First-principles data

## Pr24Mg7Ir [P4/mmm]
r²SCAN results
conventional cell volume (32 atoms): 1025 Å³

## Sc3MgO [Pm-3m]
r2SCAN+D3(BJ) results
volume of the unit cell: 88.34 Å³
number of atoms in the cell: 5

## CsCl-type LaZn [Pm-3m]
PET-MAD-S 1.6 (machine-learned potential) results
cell volume: 52.45 Å³
number of formula units Z: 1

## Pd4Te [P-421c]
GGA-PBEsol results
cell volume: 166.6 Å³
number of atoms in the cell: 10
volume per atom: 16.66 Å³

## cubic SrZrO3 [Pm-3m]
GGA-PBE results
unit cell volume (5 atoms): 72.77 Å³

## Rh2Ni4In2BC [I4/mmm]
SevenNet-l3i5 (machine-learned potential) results
unit cell volume: 253.6 Å³
number of atoms in the cell: 20

## PdCr7N16 [P-6m2]
r²SCAN results
volume of the conventional unit cell (24 atoms): 206.4 Å³

## Li2Nd2Ge3 [Cmcm]
r²SCAN results
cell volume: 576.0 Å³
number of atoms in the cell: 28
volume per atom: 20.57 Å³

## Zn3Sn3S4Se2 [C2/m]
PET-MAD-S 1.6 (machine-learned potential) results
unit cell volume (Z = 2): 517.8 Å³

## Sn4Se3Te [R-3m]
GGA-PBEsol results
cell volume V (hexagonal axes): 656.8 Å³
number of atoms in the cell: 24

## Ti2Mn3Al [Cmmm]
r²SCAN results
remark: doubtful
volume of the conventional unit cell (12 atoms): 172.1 Å³
volume per atom: 14.34 Å³

## HgTe [Pnma]
PET-OMat-S+D3(BJ) (machine-learned potential) results
cell volume (Z = 4): 256.4 Å³

## Sc3GaC [Cmcm]
r²SCAN results
unit cell volume: 358.0 Å³
number of formula units Z: 4
volume per atom: 17.90 Å³

## CrIn [P4/nmm]
SCAN+rVV10 results
remark: not the ground state; doubtful
unit cell volume: 67.53 Å³
number of atoms in the cell: 4

## Au2SbCuIn2 [P-4m2]
r2SCAN+SOC results
unit cell volume (Z = 1): 133.7 Å³
volume per atom: 22.28 Å³

## Fe3NiSi [R3m]
r²SCAN results
unit cell volume (hexagonal axes, 30 atoms): 336.0 Å³

## ordered SnSe0.75S1.25 [Cm]
PBE+D3 results
unit-cell volume (24 atoms): 591.9 Å³

## BaLu2O4 [Cmcm]
MACE-MPA-0 (machine-learned potential) results
cell volume V (28 atoms): 425.8 Å³

## Pt3Ni7 [Amm2]
GGA-PBEsol results
unit-cell volume (20 atoms): 237.9 Å³

## La2FeGaO6 [P21/c]
HSE results
cell volume: 239.4 Å³
number of atoms in the cell: 20

## V2WAl [P42/mmc]
PET-OMat-S (machine-learned potential) results
volume of the conventional unit cell: 116.4 Å³
number of formula units Z: 2

## Zr2Be2C3 [R-3m]
r²SCAN results
unit cell volume (hexagonal axes): 220.3 Å³
number of formula units Z: 3

## NdTe2 [P4/nmm]
vdW-DF2 results
unit cell volume (6 atoms): 206.7 Å³

## YCN [C2/m]
SevenNet-l3i5 (machine-learned potential) results
unit-cell volume (12 atoms): 168.1 Å³

## SnHgZn2S4 [I-42m]
MACE-MPA-0 (machine-learned potential) results
cell volume V: 401.5 Å³
number of atoms in the cell: 16

## Na2PbHg3Cl12 [C2/m]
r²SCAN results
volume of the unit cell (Z = 2): 1039 Å³

## K2SrPbSi2O7 [P3]
r²SCAN results
unit cell volume: 217.8 Å³
number of atoms in the cell: 13

## Hf6RuSb2 [P-62m]
r²SCAN results
unit-cell volume (9 atoms): 188.8 Å³

## LiFeO2 [Cccm]
r²SCAN results
volume of the unit cell (Z = 8): 285.4 Å³
volume per atom: 8.920 Å³

## MgSc2Ir [P4/mmm]
r²SCAN results
conventional cell volume: 81.81 Å³
number of formula units Z: 1

## TiGe [P-6m2]
r²SCAN results
cell volume V (8 atoms): 172.1 Å³
volume per atom: 21.51 Å³

## TiSi2TaC4 [P3m1]
GGA-PBE results
conventional cell volume (8 atoms): 97.41 Å³